Simulation summary

DFT (r2SCAN) gives CoW (P6$_{3}$/mmc, no. 194) a N(E$_{F}$) including spin-orbit coupling of 0.55 per eV per atom and a SOC-corrected cohesive energy of 5.97 eV per atom.
DFT (r2SCAN) gives WNb$_{11}$ (Immm, no. 71) a N(E$_{F}$) including spin-orbit coupling of 1.23 per eV per atom and a SOC-corrected cohesive energy of 6.46 eV per atom.
r2SCAN+rVV10 gives CuY$_{5}$Te$_{4}$ (I4/m, no. 87) a N(E$_{F}$) including spin-orbit coupling of 0.32 per eV per atom.
r2SCAN+rVV10 gives PtTeSe$_{4}$ (C2/m, no. 12) a N(E$_{F}$) including spin-orbit coupling of 0.09 per eV per atom.
DFT (r2SCAN) predicts that Mo$_{3}$Ta$_{2}$ (P4/mmm, no. 123) has a N(E$_{F}$) including spin-orbit coupling of 0.46 per eV per atom.
DFT (r2SCAN) predicts that Ru$_{2}$PbLiO$_{8}$ (C2/m, no. 12) has a N(E$_{F}$) including spin-orbit coupling of 0.21 per eV per atom.
DFT (r2SCAN) gives Ga$_{3}$InPt$_{2}$ (Pmc2$_{1}$, no. 26) a N(E$_{F}$) including spin-orbit coupling of 0.32 per eV per atom.
DFT (r2SCAN) gives RuWV (P4/nmm, no. 129) a N(E$_{F}$) including spin-orbit coupling of 0.58 per eV per atom and a SOC-corrected cohesive energy of 6.22 eV per atom.